DFT results

PBE gives BiSbP₂O₁₀ (P1̄) a unit cell volume of 190.9 Å³ and a number of formula units Z of 1.